Simulation summary

amorphous Zr50Bi40Nb10 oxide by r2SCAN+rVV10 (remark: a learned potential made the glass) => mass density 6.79 g/cm^3
amorphous Si0.45Y0.29Al0.21Ti0.05OxNy (N/(N+O) = 0.3) by a learned potential => mass density 3.623 g/cm^3, atomic number density 78.706 atoms/nm³, mean cation co-ordination number 4.853
amorphous Si50K30P20 oxide by r2SCAN+rVV10 (remark: a learned potential made the glass) => mass density 2.334 g/cm^3, modulus of elasticity 36.5 GPa, mean number of nearest neighbours around a cation 4.92, bond length averaged over all bonds 2.137 Å, formation energy E_f -2.72 eV atom⁻¹
CaInGaTe4 (I-4) by PBEsol => ρ 5.444 g/cm^3, ⟨dNN⟩ 2.732 Å, unit-cell edge length a 7.257 Å, c lattice constant 8.513 Å, average distance from the Ca site to its 4 nearest neighbors 3.278 Å
SrRhCd (P21/c) by r2SCAN => ρ 6.89 g/cm^3, formation energy with respect to competing phases 13 meV per atom, atomisation energy per atom 3.11 eV atom⁻¹, electronic density of states at the Fermi level N(EF) 0.36 per eV per atom
KV2Mo2O12As (P212121) by r2SCAN+rVV10 => ρ 3.72 g/cm^3, formation energy with respect to competing phases 79 meV per atom, atomisation energy per atom 5.50 eV atom⁻¹
amorphous Al0.6La0.34Ta0.06O1.56 by r2SCAN+rVV10 (remark: a learned potential made the glass) => mass density 4.80 g/cm^3
amorphous Si0.7W0.15Zr0.15O2.15 by r2SCAN+rVV10 (remark: a learned potential made the glass) => mass density 3.465 g/cm^3, modulus of elasticity 67.327 GPa, mean number of nearest neighbours around a cation 4.368, bond length averaged over all bonds 1.739 Å, formation energy E_f -2.895 eV atom⁻¹